Calculated properties

formula; symmetry; system; method; remark; result
tetragonal Ca2Ir3PtGa4; P-4m2; -; r²SCAN; -; "unscreened Drude plasma frequency ħω_p 4.18 eV; smallest eigenvalue of the unscreened plasma frequency tensor 3.27 eV; lowest bulk plasmon energy 14.04 eV; quasi-static Q_LSPR (−ε1/ε2) at 633 nm 0.21; opaque-surface solar absorptance α_sol 38 %; daylight transmission at 10 nm thickness 22 %"
Cmcm ZrSi2(001) on P-4m2 CdZnTe2(100) [zincblende (110)]; -; -; r2SCAN+rVV10; this method failed a lab check: work of separation; work per unit area to separate the interface into two free surfaces 0.77 J m-2
SrAu2Zn4; P42/mnm; -; r²SCAN; -; ρλ along the worst axis 15.2 ×10⁻¹⁶ Ω m²
CsCuAs; C2/m; -; r2SCAN+rVV10; metallic, and in good metals electrons carry most of the heat; "bulk/shear modulus ratio 2.03; P-wave velocity VP 2.89 km/s; transverse acoustic velocity 1.58 km/s; mean sound speed 1.76 km/s; T_Debye 168 K; minimum lattice thermal conductivity κ_min 0.35 W m⁻¹ K⁻¹"
cubic La3Cu3Bi4; I-43d; neutral bismuth vacancy, Bi-rich regime; r2SCAN+rVV10; -; formation energy before relaxation 3.45 eV
La3Bi2Sb; Immm; -; r2SCAN+rVV10; metallic, and in good metals electrons carry most of the heat; "bulk/shear modulus ratio 1.72; P-wave velocity VP 3.61 km/s; transverse acoustic velocity 2.07 km/s; mean sound speed 2.30 km/s; T_Debye 208 K; minimum lattice thermal conductivity κ_min 0.40 W m⁻¹ K⁻¹"
NbV2Mo; P4/mmm; -; r²SCAN; -; "Nb 4d PDOS per atom integrated over occupied states 4.4; niobium 4d band centre (filled states only, Fermi level at zero) -1.86 eV; V 3d PDOS per atom integrated over occupied states 3.9; vanadium 3d band centre (filled states only, Fermi level at zero) -1.46 eV; Mo 4d PDOS per atom integrated over occupied states 5.4; molybdenum 4d band centre (filled states only, Fermi level at zero) -2.10 eV"
Ra2LuReO6; Fm-3m; -; r²SCAN; -; "Vzz(O) 4.66 ×10²¹ V/m²; O quadrupolar asymmetry parameter ηQ 0.00; magnitude of CQ(O) 2.89 MHz; highest zero-field quadrupole resonance frequency of the O nuclei 0.866 MHz"
tetragonal Ca2MgO2Br2; I4/mmm; -; r2SCAN+rVV10 shifted to the HSE06 gap; -; "threshold energy for direct absorption of 1 per micrometer 6.11 eV; calculated absorption onset relative to the band gap 0.58 eV; threshold energy for direct absorption of 10 per micrometer 6.52 eV; direct-transition absorption coefficient α(589 nm) 0.00 per μm; ideal solar cell efficiency η (thickness L = 0.5 μm, direct absorption) 0.0 %"
tetragonal MoPd6In; P4/mmm; -; r²SCAN; -; magnetization M 0.00 Bohr magnetons per atom
rhombohedral Cs2LiCu3F12; R-3m; -; r²SCAN; -; "convex hull distance ΔE_hull 0.0 meV/atom; cohesive energy per atom 3.62 eV/atom; density 4.43 g/cm^3"
Pd2NbAl; P4/mmm; -; r²SCAN; -; "stiffness coefficient c11 287 GPa; stiffness coefficient c12 118 GPa; stiffness coefficient c13 163 GPa; stiffness coefficient c33 251 GPa; stiffness coefficient c44 114 GPa; stiffness coefficient c66 58.1 GPa"
Ag2CdGeTe2Se2; C2; Se vacancy, in the growth that favours it most; r2SCAN+rVV10 with HSE06 band edges; -; defect formation energy at the valence band maximum (q = 0) 1.49 eV
SrPtO3; Cmcm; at 600 K; r²SCAN; -; "v_median of heat carriers along the axis of largest κ 2.5 km/s; median phonon lifetime (heat-carrying modes, κ_max direction) 6.3 ps"
tetragonal K2Na4Be2O5; P4_2/mnm; -; r²SCAN; -; "bulk/shear modulus ratio 3.07; P-wave velocity VP 5.83 km/s; transverse acoustic velocity 2.78 km/s; mean sound speed 3.12 km/s; T_Debye 391 K; minimum lattice thermal conductivity κ_min 1.1 W m⁻¹ K⁻¹"
Pb4CdSe5; I4/m; -; HSE06; -; calculated smallest direct gap 1.348 eV